DFT results

According to GGA-PBEsol, Zr2NiAl in Pmm2 (remark: without LO-TO splitting) has a highest Γ-point phonon frequency of 348 cm⁻¹.

According to r²SCAN, amorphous Si0.62Y0.38O0.962N0.565 (remark: a learned potential made the glass) has a static k value of 12.132.

According to r²SCAN, the (100) surface of Tl2Ge2S5 in C2/c has a surface energy σ of 0.15 J/m^2.

According to r2SCAN+U+rVV10, MnSb2F8 in C2/m has an energy above the ground-state hull of 12 meV atom⁻¹, a crystallographic density D_x of 4.65 g/cm3 and a formation energy E_f calculated with spin–orbit coupling (SOC) of -2.592 eV per atom.

At the r²SCAN level, HfMn6Sn6 in P6/mmm shows a number of electrons in occupied 5p states per Sn atom of 3.0 and a band center ε_5p − E_F of occupied Sn states of -3.40 eV.

At the PET-OMat-S (machine-learned potential) level, Ni2PdPtW2 in P4mm shows a G_Hill of 82.75 GPa, an aggregate Young's modulus Y (VRH) of 221.8 GPa, a C11 of 390.4 GPa, a C12 of 136.9 GPa, a C13 of 182.9 GPa and a C33 of 303.1 GPa.

According to r²SCAN, Al2Ir3Ti in P4/mmm has a mean Ti Bader volume of 9.0 Å³, a mean Ir Bader volume of 22.1 Å³ and a mean Al Bader volume of 4.2 Å³.

At the r2SCAN+rVV10 level, ordered Cs1.5K0.5Se in P-4m2 shows a hole effective mass in the ab plane of 3.2 mₑ and an effective hole mass along the crystallographic c axis of 1.9 mₑ.

At the r2SCAN+U level, F2InOW in P4/mmm shows a formation energy from the elements of -1.68 eV per atom.

According to r2SCAN+rVV10 shifted to the HSE06 gap, AgCaCl6Pu in P-31c has a refractive index extrapolated to infinite wavelength of 1.75, a high-frequency dielectric constant of 3.06, a n(589 nm) of 1.77, a double refraction at long wavelengths of 0.040, a birefringence (λ = 589 nm) of 0.043 and a V_d of 44.

At the r2SCAN with HSE06 band edges level, Si at the In position in cubic indium oxide (8a site, fractional coordinates 0, 0, 0, growth limit where the defect forms most readily) (remark: further charges may be stable) shows a ΔH_f (E_F = E_VBM + E_g/2) of -0.02 eV.

At the HSE level, amorphous Ge21Se60S19 (remark: a learned potential made the glass) shows a calculated bandgap without tail states of 2.575 eV.

At the r2SCAN+rVV10 level, Au2Se2Sr in I41/amd shows a modulus of elasticity in shear of 9.5 GPa, a Young's modulus (Y) of 26.3 GPa, a ν of 0.39, a crystallographic density D_x of 8.13 g/cm3, an inverse volume compressibility of 37.6 GPa and a universal anisotropic index of 7.9.

According to r2SCAN+U+rVV10, I6MnNa2Sr in R3 has an average volume per atom of 37.5 Å³ per atom.

At the r²SCAN level, CHf3P in Cmcm shows an interband imaginary permittivity ε″ at 3 eV of 13 and an interband imaginary permittivity ε″ at 5 eV of 8.8.

According to LDA, CdMgP4Si2 in I-4 (+1.2% biaxial strain parallel to (001)) has a calculated minimum direct energy gap of 1.202 eV.